Calculated properties

According to r2SCAN, C14 PrMn2 [P63/mmc] has a perceptual lightness L* of 81, a color coordinate a* of 2, a CIELAB b* of 4 and a C* (CIELAB color) of 4.
According to r2SCAN with HSE06 band edges, a calcium interstitial (Ca_i) in ordered Sr0.5Ca1.5Ge [Pmc21] (defect formation energy minimized over growth conditions) (remark: further charges may be stable) has a defect formation energy at mid-gap of 2.01 eV.
At the r2SCAN level, HfCu2Zn3 [P6/mmm] shows a real part of the dielectric constant at a wavelength of 633 nm of -6.7 and an imaginary part of the dielectric constant at a wavelength of 633 nm of 16.
At the HSE06 level, CaIrRuGe2 [I-4m2] (remark: without LO-TO splitting) shows a maximum zone-center phonon frequency (no LO-TO splitting) of 280 cm^-1.
At the r2SCAN + spin-orbit coupling level, n-type conduction in Ba2YInS5 [Cmc21] shows a Seebeck coefficient α for a doping density of 1e+18/cm³ at 600 K of -471 μV K⁻¹, a Seebeck coefficient α for a doping density of 1e+19/cm³ at 600 K of -278 μV K⁻¹ and a Seebeck coefficient α for a doping density of 1e+20/cm³ at 600 K of -126 μV K⁻¹.
According to r2SCAN, Ca6PdZn5 [Cmmm] (remark: metallic, and in good metals electrons carry most of the heat) has a ratio of bulk to shear moduli (K/G) of 1.85, a longitudinal acoustic velocity of 4.18 km s⁻¹, a transverse wave speed cT of 2.34 km s⁻¹, an average speed of sound of 2.61 km s⁻¹, a Debye temperature θD of 270 K and a minimum lattice contribution to the thermal conductivity of 0.60 W m-1 K-1.
According to r2SCAN, Sr2RuIrO6 [R-3] has a convex hull distance ΔE_hull of 26 meV/atom, a cohesive energy per atom of 5.33 eV per atom, a ρ_calc of 7.68 g cm⁻³ and a ΔEf with SOC of -1.940 eV per atom.
At the r2SCAN+rVV10 level, Ni3AlTe2 [P63/mmc] shows a modulus of rigidity (G) of 31 GPa and a Young's modulus E of 78 GPa.
According to HSE06, LiMn2SnO6 [P1] has a magnitude of the largest Mn magnetic moment within atomic spheres of 3.32 Bohr magnetons.
According to r2SCAN, ScCu4Ga2 [R-3m] has a mean Bader atomic volume of scandium of 11.9 Å^3, a mean Bader atomic volume of copper of 13.2 Å^3 and a mean Bader atomic volume of gallium of 18.1 Å^3.
At the r2SCAN level, La2MnAgAs2O2 [P-4m2] shows a vibrational free energy F_vib at T = 50 K of 34 meV/atom, a vibrational free energy F_vib at T = 100 K of 30 meV/atom, a vibrational free energy F_vib at T = 200 K of 10 meV/atom, a vibrational free energy F_vib at T = 298 K of -20 meV/atom, a vibrational free energy F_vib at T = 600 K of -155 meV/atom and a vibrational free energy F_vib at T = 1000 K of -392 meV/atom.
At the HSE06 + spin-orbit coupling level, n-type conduction in Ag2ZnSnTe2S2 [Fmm2] shows a max. power factor/τ (Seebeck magnitude ≥ 100 μV/K, T = 300 K) of 1.3 ×10¹⁰ W/(m K² s), a max. power factor/τ (Seebeck magnitude ≥ 100 μV/K, T = 600 K) of 7.2 ×10¹⁰ W/(m K² s) and a max. power factor/τ (Seebeck magnitude ≥ 100 μV/K, T = 900 K) of 21 ×10¹⁰ W/(m K² s).
According to r2SCAN, SrAg2Au4 [I4/mmm] has a principal EFG component Vzz at the Sr site of 0.65 ×10²¹ V/m², an asymmetry parameter of the electric field gradient at Sr of 0.00, a magnitude of the Sr quadrupole coupling constant of 4.80 MHz, a maximum strontium nuclear quadrupole resonance (NQR) frequency of 0.800 MHz and an asymmetry parameter of the electric field gradient at Ag of 0.00.
According to the study of a defect in DD-RSH-CAM (with r2SCAN+rVV10's lattice and size correction), nitrogen at the oxygen position (N_O) in Y2O2Se [P-3m1] has a donor level below the CBM (DD-RSH-CAM) of 3.58 eV, a DD-RSH-CAM acceptor transition level of the defect relative to the valence band maximum of 0.70 eV and a deepest defect level from the nearest band edge (DD-RSH-CAM) of 0.70 eV.
According to r2SCAN, CeIrGe [Pnma] (remark: metallic, and in good metals electrons carry most of the heat) has a ratio of bulk to shear moduli (K/G) of 3.15, a longitudinal acoustic velocity of 3.95 km s⁻¹, a transverse wave speed cT of 1.87 km s⁻¹, an average speed of sound of 2.10 km s⁻¹, a Debye temperature θD of 232 K and a minimum lattice contribution to the thermal conductivity of 0.59 W m-1 K-1.
According to r2SCAN with HSE06 band edges, silicon at the gallium position (Si_Ga) in Sc3Ga5O12 [Ia-3d] (24d site (0.38, 0, 0.25), growth conditions most favorable to the defect) (remark: further charges may be stable) has a defect formation energy at mid-gap of -1.33 eV.
At the r2SCAN+U level, YBi2MnO6 [P1] shows a convex hull distance ΔE_hull of 90 meV/atom, a ρ_calc of 7.52 g cm⁻³ and a ΔEf with SOC of -2.033 eV per atom.
According to r2SCAN, Hf2Pd on β-Ga2O3(100) has a specific interface energy γi of -2.65 J m-2.
At the r2SCAN level, La2AgAl7 [P4mm] shows a shortest Ag–Al distance of 2.54 Å, a minimum Al–Al interatomic distance of 2.55 Å and a shortest La–Al distance of 3.28 Å.
At the HSE06 level, Ba2H3Br [P-3m1] shows a computed smallest direct gap of 3.44 eV and a computed Eg (with SOC) of 3.09 eV.
According to PBE0, K3SmGa3B12S12I [P6322] (remark: 4f levels left out) has a computed band gap of 4.2 eV. In experiments on K3SmGa3B12S12I (P6322), the optical gap is 2.35 eV (diffuse reflectance).
According to r2SCAN, SrMg3Pt [P21/m] has a bandwidth of hyperbolic dispersion of 0.00 eV and an average imaginary part of the interband relative permittivity (800–2500 nm) of 43.
According to r2SCAN, Ca2CoSi2 [C2/m] has a mean Bader atomic volume of calcium of 14.2 Å^3, a mean Bader atomic volume of cobalt of 17.6 Å^3 and a mean Bader atomic volume of silicon of 26.7 Å^3.
According to r2SCAN, La3YCo2 [C2/m] has a La 5d partial density of states at the Fermi level per eV per La atom of 0.96, a La 4f partial density of states at the Fermi level per eV per La atom of 0.089, an Y 4d partial density of states at the Fermi level per eV per Y atom of 0.88 and a Co 3d partial density of states at the Fermi level per eV per Co atom of 0.30.